Computed values

Crystal, Symmetry, Theory, Result
monoclinic Al₂SnOBr₆, No. 14, r2SCAN+rVV10, Al 3p orbital occupancy per atom 0.9; Al 3p-band center vs. VBM (occupied states) -3.11 eV; Sn 5s orbital occupancy per atom 1.9; Sn 5s-band center vs. VBM (occupied states) -4.41 eV; Sn 5p orbital occupancy per atom 1.2; Sn 5p-band center vs. VBM (occupied states) -2.25 eV
hexagonal La₂Pd₃Sb, No. 194, DFT-r2SCAN, La 5d orbital occupancy per atom 1.9; barycentre of the filled part of the La 5d band referenced to the Fermi energy -2.56 eV; La 4f orbital occupancy per atom 0.2; barycentre of the filled part of the La 4f band referenced to the Fermi energy -1.97 eV; Pd 4d orbital occupancy per atom 9.3; barycentre of the filled part of the Pd 4d band referenced to the Fermi energy -2.93 eV
orthorhombic LaY₂Sn₇, No. 65, DFT-r2SCAN, La 5d orbital occupancy per atom 2.6; barycentre of the filled part of the La 5d band referenced to the Fermi energy -2.55 eV; La 4f orbital occupancy per atom 0.2; barycentre of the filled part of the La 4f band referenced to the Fermi energy -1.48 eV; Y 4d orbital occupancy per atom 2.2; barycentre of the filled part of the Y 4d band referenced to the Fermi energy -2.19 eV
Mn2NiZn, P4mm, DFT-r2SCAN, Mn 3d orbital occupancy per atom 5.6; barycentre of the filled part of the Mn 3d band referenced to the Fermi energy -3.31 eV; Ni 3d orbital occupancy per atom 9.0; barycentre of the filled part of the Ni 3d band referenced to the Fermi energy -1.92 eV; Zn 3d orbital occupancy per atom 9.9; barycentre of the filled part of the Zn 3d band referenced to the Fermi energy -7.59 eV
rhombohedral MnHf₃Se₆, No. 148, DFT-r2SCAN, Mn 3d orbital occupancy per atom 5.4; barycentre of the filled part of the Mn 3d band referenced to the Fermi energy -3.63 eV; Hf 5d orbital occupancy per atom 2.9; Se 4p orbital occupancy per atom 4.6; barycentre of the filled part of the Se 4p band referenced to the Fermi energy -4.18 eV
cubic SnSbF₆, No. 225, DFT-r2SCAN, Sb 5p orbital occupancy per atom 1.0; barycentre of the filled part of the Sb 5p band referenced to the Fermi energy -6.91 eV; F 2p orbital occupancy per atom 5.6; barycentre of the filled part of the F 2p band referenced to the Fermi energy -5.92 eV
tetragonal SrRh₂Ga₂B, No. 123, DFT-r2SCAN, Rh 4d orbital occupancy per atom 8.3; barycentre of the filled part of the Rh 4d band referenced to the Fermi energy -3.56 eV; Ga 4s orbital occupancy per atom 1.2; barycentre of the filled part of the Ga 4s band referenced to the Fermi energy -7.03 eV; Ga 4p orbital occupancy per atom 2.3; barycentre of the filled part of the Ga 4p band referenced to the Fermi energy -3.10 eV
rhombohedral YScMg₂Pd₄, No. 166, DFT-r2SCAN, Y 4d orbital occupancy per atom 2.1; barycentre of the filled part of the Y 4d band referenced to the Fermi energy -2.68 eV; Sc 3d orbital occupancy per atom 1.8; barycentre of the filled part of the Sc 3d band referenced to the Fermi energy -2.55 eV; Pd 4d orbital occupancy per atom 9.4; barycentre of the filled part of the Pd 4d band referenced to the Fermi energy -3.36 eV